Computed values

## crystalline Ta3TiN4 on amorphous Al2O3 with 4.5 O/nm² between them
r²SCAN with HSE06 band edges results
remark: a learned potential made the glass; doubtful
barrier height Φ_Bp: 3.559 eV

## a-HfSiO4 with a crystalline Mo3Ta overlayer
r²SCAN with HSE06 band edges results
remark: a learned potential made the glass; doubtful
barrier height Φ_Bp: 4.334 eV

## a-Al2O3 with a Nb3V overlayer
r²SCAN with HSE06 band edges results
remark: a learned potential made the glass; doubtful
barrier height Φ_Bp: 4.59 eV

## Tc3Al on amorphous ZrO2
r²SCAN with HSE06 band edges results
remark: a learned potential made the glass; doubtful
barrier height Φ_Bp: 3.874 eV